Computed values

At the r2SCAN level, intermetallic TiAu<sub>9</sub> (space group C2/m) shows a hull distance of 19 meV atom⁻¹, a cohesive energy E<sub>c</sub> of 3.68 eV per atom, a density of states at the Fermi level of 0.42 per eV per atom, a bare linear specific-heat coefficient γ<sub>b</sub> of 9.9 mJ/(mol K²), a theoretical density of 17.47 g/cm³ and a spin-orbit-corrected formation energy per atom of -0.145 eV per atom.

According to PBEsol+DMFT, MgNiSi (magnesium nickel silicide) (space group P4/nmm) has an electronic heat capacity coefficient of 3.519 mJ/(mol K²).

According to r2SCAN+rVV10, a-B<sub>22.3</sub>Si<sub>9.2</sub>Ca<sub>8.4</sub>O<sub>60.2</sub> (remark: a learned potential made the glass; the cells have voids) has a vibrational entropy at 300 K of 1.76 k_B per atom and a zero-point vibrational energy of 111 meV atom⁻¹.

At the PBEsol+DMFT level, the heazlewoodite-type trinickel diselenide(0001) surface (Ni3Se2) (film thickness 4.7 Å) shows an electronic heat capacity coefficient of 33.810 mJ/(mol K²).

According to r2SCAN, S<sub>3</sub>SbSc<sub>4</sub> (space group P6<sub>3</sub>/mmc) has a hull distance of 38 meV atom⁻¹, a cohesive energy E<sub>c</sub> of 5.28 eV per atom, a density of states at the Fermi level of 0.55 per eV per atom, a bare linear specific-heat coefficient γ<sub>b</sub> of 10.40 mJ/(mol K²), a theoretical density of 4.26 g/cm³ and a spin-orbit-corrected formation energy per atom of -1.840 eV per atom.

At the r2SCAN level, intermetallic Co<sub>2</sub>VGa (space group P4/mmm) shows a hull distance of 93 meV atom⁻¹, a cohesive energy E<sub>c</sub> of 4.47 eV per atom, a density of states at the Fermi level of 0.48 per eV per atom, a bare linear specific-heat coefficient γ<sub>b</sub> of 4.52 mJ/(mol K²) and a theoretical density of 8.35 g/cm³.

According to r2SCAN+U, GeMnO<sub>6</sub>Pt (space group P-31c) has a C<sub>v</sub>(50 K) of 12.6 J/(mol K), a C<sub>v</sub>(100 K) of 47.7 J/(mol K), a C<sub>v</sub>(200 K) of 116.1 J/(mol K), a C<sub>v</sub>(298 K) of 158.4 J/(mol K), a C<sub>v</sub>(600 K) of 204.3 J/(mol K) and a C<sub>v</sub>(1000 K) of 216.9 J/(mol K).

According to PBEsol, AlInP2 (space group Cm) has an average linear thermal expansion coefficient at 300 K of 3.027 10⁻⁶/K, a thermodynamic Grüneisen parameter γ<sub>th</sub> at 300 K of 0.436, a C<sub>p</sub> at 300 K of 86.84 J/(mol K) and an entropy at 298.15 K of 108.00 J/(mol K).

At the r2SCAN level, NS<sub>3</sub>Ti<sub>3</sub> (space group P2<sub>1</sub>/m) shows a hull distance of 94 meV atom⁻¹, a cohesive energy E<sub>c</sub> of 5.59 eV per atom, a density of states at the Fermi level of 0.45 per eV per atom, a bare linear specific-heat coefficient γ<sub>b</sub> of 7.42 mJ/(mol K²) and a theoretical density of 4.00 g/cm³.

At the r2SCAN+rVV10 level, SnSe<sub>3</sub> (tin selenide) (space group P2<sub>1</sub>/m) shows a S<sub>vib</sub>(50 K) of 35.6 J/(mol K), a S<sub>vib</sub>(100 K) of 82.0 J/(mol K), a S<sub>vib</sub>(200 K) of 142.0 J/(mol K), a S<sub>vib</sub>(298 K) of 180.0 J/(mol K), a S<sub>vib</sub>(600 K) of 248.4 J/(mol K) and a S<sub>vib</sub>(1000 K) of 299.2 J/(mol K).

According to r2SCAN, harmonic, at constant volume, Pd<sub>20</sub>Te<sub>7</sub> (palladium telluride) (space group R-3) has a molar heat capacity at constant volume at 298 K (harmonic, r²SCAN) of 656 J/(mol K).

According to r2SCAN, intermetallic MoRu<sub>6</sub>Ga<sub>5</sub> (space group Immm) has a hull distance of 0.0 meV atom⁻¹, a cohesive energy E<sub>c</sub> of 5.15 eV per atom, a density of states at the Fermi level of 0.30 per eV per atom, a bare linear specific-heat coefficient γ<sub>b</sub> of 8.5 mJ/(mol K²) and a theoretical density of 10.63 g/cm³.

At the r2SCAN level, intermetallic BaLaMg<sub>2</sub> (space group P4/mmm) shows a hull distance of 39 meV atom⁻¹, a cohesive energy E<sub>c</sub> of 2.42 eV per atom, a density of states at the Fermi level of 0.81 per eV per atom, a bare linear specific-heat coefficient γ<sub>b</sub> of 7.64 mJ/(mol K²) and a theoretical density of 3.69 g/cm³.

According to r2SCAN, Sc<sub>5</sub>Ru<sub>4</sub>Ge (scandium ruthenium germanide) (space group P4/mmm) has a hull distance of 25 meV atom⁻¹, a cohesive energy E<sub>c</sub> of 5.57 eV per atom, a density of states at the Fermi level of 0.51 per eV per atom, a bare linear specific-heat coefficient γ<sub>b</sub> of 11.9 mJ/(mol K²) and a theoretical density of 6.97 g/cm³.

At the r2SCAN+rVV10, quasi-harmonic to first order, at constant pressure, with the electrons' part, if any level, H<sub>2</sub>Hf<sub>3</sub>Mg<sub>2</sub>N<sub>8</sub>Ta<sub>2</sub> (space group R-3m) shows a C<sub>p</sub>(300 K) from r2SCAN of 292 J/(mol K).

At the r2SCAN level, Ag<sub>3</sub>Se<sub>4</sub>Te (space group C2/m) shows a hull distance of 38 meV atom⁻¹, a cohesive energy E<sub>c</sub> of 2.67 eV per atom, a density of states at the Fermi level of 0.51 per eV per atom, a bare linear specific-heat coefficient γ<sub>b</sub> of 9.52 mJ/(mol K²), a theoretical density of 7.08 g/cm³ and a spin-orbit-corrected formation energy per atom of -0.047 eV per atom.